MoHfP2 (space group Imm2) / GGA-PBE / unit cell volume 129.2 Å³ / number of atoms in the cell 8
GaRhY2 (space group P21/m) / r²SCAN+rVV10 / unit cell volume (8 atoms) 177.8 Å³ / volume per atom 22.23 Å³